| compound | symmetry | theory | ΔE_O* (HSE06) [eV] | ΔE_S* (HSE06) [eV] | difference in adsorption energies (O minus S) at the HSE06 level [eV] |
|---|---|---|---|---|---|
| PoSiZr (001) surface | P4/nmm, tetragonal | the study of adsorption in HSE06 (starting from r²SCAN's structures) | 1.05 | 1.30 | -0.25 |